First-principles data

Compound  Space group  System  Functional  Remark  Result
Sc2CoNi3Si4  P-4m2  -  r²SCAN  -  calculated band gap 0.0 eV
C19H13N5O2  Cc, monoclinic  -  r2SCAN+rVV10  -  splitting of the top two valence bands 0.00 eV
yttrium mercury indium sulfide (YHgInS4)  Imma, orthorhombic  -  r²SCAN  -  clamped-ion permittivity ε∞ computed with the r2SCAN functional 7.35
Ni-In compound NiIn2  Fddd, orthorhombic  -  r2SCAN+rVV10  -  D(E) averaged from about 0.4 eV below to about 0.4 eV above EF 0.419 states/eV per atom
Sb10Se3  R-3m, rhombohedral  -  r2SCAN+rVV10  -  √⟨u²⟩ per Cartesian component for Sb at 298 K 0.119 Å; √⟨u²⟩ per Cartesian component for Se at 298 K 0.117 Å
Cu2CdSnSe2S2  C2  -  r²SCAN  -  mean atomic volume 23 Å^3/atom
Tb3ONSe2  C2/m, monoclinic  missing Se atom (v_Se), Wyckoff site 4i, x = 0.37, y = 0, z = 0.53  r2SCAN with HSE06 band edges  further charges may be stable; 4f levels left out  double donor level (+2/+1) above Ev 1.58 eV; double donor level (+2/+1) below Ec 1.35 eV; donor level (+1/0) above Ev 2.33 eV; donor level (+1/0) below Ec 0.61 eV
amorphous As5Se95  -  -  r2SCAN with HSE06's shift  a learned potential made the glass; this method failed a lab check: Tauc gap, between like materials  calculated optical band gap (Tauc) 1.586 eV
orthorhombic InAgS2  -  -  r2SCAN shifted to the HSE06 gap  -  calculated onset–gap separation (E_onset − E_gap) 0.07 eV; direct optical absorption onset E_onset at 10 μm⁻¹ 3.04 eV; absorption coefficient at 589 nm from direct transitions 5.4 per μm; ideal solar conversion efficiency of a 0.5 micron thick PV cell without phonon-assisted absorption 28.2 %
barium lanthanum aluminum sulfide (Ba2LaAlS5)  Cmc21, orthorhombic  -  r2SCAN+rVV10  -  elastic stiffness constant C11 96.7 GPa; elastic stiffness constant C12 30.5 GPa; elastic stiffness constant C13 33.6 GPa; elastic stiffness constant C22 55.7 GPa; elastic stiffness constant C23 34.5 GPa; elastic stiffness constant C33 58.9 GPa
strontium platinum silicide (SrPt4Si4)  I422, tetragonal  -  r²SCAN  -  L* 70; a* (CIELAB colour) 0.00; b* -9; colour coordinate C* (CIELAB) 9
Zn-Ag compound ZnAg  P4/nmm, tetragonal  -  DFT-LDA  doubtful  mean carrier speed at the Fermi energy 12.07 10⁵ m/s
calcium iridium hydride (Ca2IrH5)  I4mm, tetragonal  -  vdW-DF-C09  -  min. optical phonon freq. at Γ (imag. as negative) 158.7 1/cm
lithium manganese tantalum oxide (Li3MnTaO6)  C2, monoclinic  -  r2SCAN+U  -  mean-field critical temperature 12 K; asymptotic Curie temperature 12 K
cobalt gold oxide (Co3AuO6)  P-1, triclinic  -  r2SCAN+U  -  mean atomic volume 11 Å^3/atom
Pd-Au-Zn compound PdAu8Zn2  C2/m, monoclinic  -  r²SCAN  -  small-sphere absorption in water over the 400–700 nm range 27 μm²/μm³; small-sphere absorption in water over the 700–1350 nm range 2.4 μm²/μm³
C7H5O2I  P21, monoclinic  -  r2SCAN+rVV10  -  calculated smallest same-k valence-to-conduction gap with SOC 2.40 eV
Sr-Pd-In compound Sr2Pd3In  P63/mmc, hexagonal  -  r²SCAN  -  plasma energy 3.93 eV; r.m.s. Fermi speed 5.10 ×10⁵ m/s; resistivity–mean free path product (ρλ) 17.8 ×10⁻¹⁶ Ω m²; smallest principal plasma frequency 3.35 eV; highest plasma frequency ωp in any direction 4.89 eV; ρλ along the most favorable axis 13.1 ×10⁻¹⁶ Ω m²
InAgGeTe4  I-4, tetragonal  -  r2SCAN + SOC  The undoped crystal's own electrons and holes change the coefficient by 10 μV/K or more up to 10¹⁸ per cm³ at 900 K, and the second set's often at heavier doping and lower temperature too. Those values hang on the gap, and on giving electrons and holes the same relaxation time. r2SCAN usually makes a gap too narrow. HSE06 gives these bands a gap of 1.10 eV  intrinsic carrier conc. (T = 600 K) 3.8e+16 cm^-3; intrinsic carrier conc. (T = 900 K) 9.9e+17 cm^-3
Pt2Si (112) [I4/mmm]/Bi2Se3 (0001) [R-3m] interface  -  -  r2SCAN+rVV10 with HSE06 band edges  this method failed a lab check: a barrier's change between two metals on one substrate  hole barrier height 0.970 eV
Pd-Pt-Au compound PdPtAu2  R3m, rhombohedral  -  r²SCAN  -  shear elastic modulus 44.2 GPa; Young's modulus 123 GPa; ν 0.39; calculated density 17.8 g/cm3; B 189 GPa; universal anisotropic index 1.0
Mg-Pd-Al compound Mg5PdAl  P4/mmm, tetragonal  in the unit cell of Mg5PdIn  r2SCAN-L  -  D(E) averaged from about 0.2 eV below to about 0.2 eV above EF 0.340 states/eV per atom
SrCu2Te2O6Cl2  P21, monoclinic  T = 300 K  r²SCAN  -  median free path ℓ of the phonons that carry heat 24 nm; median group velocity of heat-carrying phonons 2.1 km s⁻¹; thermal-conductivity-weighted median phonon lifetime 11 ps
ZrOTe  P4/nmm, tetragonal  F-on-O substitution (F_O), under the most favorable growth conditions for the defect  r2SCAN+rVV10 with HSE06 band edges  further charges may be stable  defect formation energy ΔHD,q (q = 0, EF = EV) 1.01 eV